Calculated properties

optB86b-vdW predicts that rhombohedral Bi2Te3 (R-3m) has a cell volume V (hexagonal axes, 15 atoms) of 521.1 Å³. GGA-PBE predicts that HoMnGe (Pnma, #62) has a volume of the conventional unit cell (12 atoms) of 229.0 Å³. SG4 predicts that Ir6InAl (P4/mmm, #123) has a conventional cell volume of 116.7 Å³ and a number of formula units Z of 1. r²SCAN gives Ba3Al2Si2 (Immm, #71) a cell volume V (Z = 2) of 443.2 Å³. r2SCAN+SOC predicts that Sc2ZrN3 (Immm) has a unit-cell volume (12 atoms) of 138.9 Å³. RPBE gives Cs2TaNbS6 (Fm-3m, #225) a volume of the unit cell of 995.9 Å³ and a number of formula units Z of 4. r2SCAN+rVV10 gives Li12InAl3Sb8 (P-4) a cell volume V (24 atoms) of 543.6 Å³ and a volume per atom of 22.65 Å³. N12 gives Li2ReSe3 (R-3c, #167) a unit cell volume (hexagonal axes, 36 atoms) of 591.9 Å³. RPBE+D3 predicts that ordered Cd0.5Zn0.5GeO3 (R3, #146) has a unit cell volume (hexagonal axes, 30 atoms) of 342.1 Å³ and a volume per atom of 11.40 Å³. HSE gives MgBe2(PO4)2 (P-4, #81) a cell volume (Z = 1) of 142.7 Å³ and a volume per atom of 10.98 Å³. LDA predicts that LiWO3 (R-3c, #167) has a unit cell volume (hexagonal axes) of 305.8 Å³, a number of atoms in the cell of 30 and a volume per atom of 10.19 Å³. GGA-PBEsol gives HfSi (Fm-3m) a cell volume V of 148.7 Å³ and a number of atoms in the cell of 8. PET-OMat-S+D3(BJ) (machine-learned potential) gives MgAlSe2I (P2/m, #10) a unit cell volume of 133.7 Å³ and a number of atoms in the cell of 5. r²SCAN gives Re3Ge7 (Cmcm) a volume of the unit cell of 645.6 Å³ and a number of formula units Z of 4. PET-OMat-S (machine-learned potential) gives Pt2AuAg3 (P-3m1, #164) a conventional cell volume of 201.5 Å³, a number of atoms in the cell of 12 and a volume per atom of 16.79 Å³. r2SCAN+rVV10 gives As4Te3S3 (P21/m, #11) a unit cell volume of 522.8 Å³, a number of formula units Z of 2 and a volume per atom of 26.14 Å³. AM05 gives Sn (R-3) a volume of the unit cell (hexagonal axes) of 741.8 Å³, a number of atoms in the cell of 24 and a volume per atom of 30.91 Å³. CHGNet 0.3.0 (machine-learned potential) predicts that ordered Cd0.75Zn0.25Se (Pm, #6) has a unit-cell volume of 225.7 Å³, a number of atoms in the cell of 8 and a volume per atom of 28.21 Å³. PBE+D3(BJ) gives MoReS4 (P-6m2, #187) a unit-cell volume of 102.0 Å³, a number of atoms in the cell of 6 and a volume per atom of 17.00 Å³. r²SCAN predicts that cubic perovskite BaPaO3 has a unit-cell volume of 90.55 Å³ and a number of formula units Z of 1. MACE-MPA-0 (machine-learned potential) predicts that AgAl5 (P4/mmm, #123) has a conventional cell volume (Z = 1) of 99.59 Å³. r2SCAN+rVV10 predicts that RbOH·H2O (Cmc21) has a volume of the conventional unit cell (24 atoms) of 275.0 Å³. r2SCAN+rVV10 predicts that In5Bi2Te (I4/mcm, #140) has a unit-cell volume (Z = 4) of 912.0 Å³ and a volume per atom of 28.50 Å³. LAK predicts that argutite (GeO2) has a unit cell volume of 57.00 Å³ and a number of atoms in the cell of 6.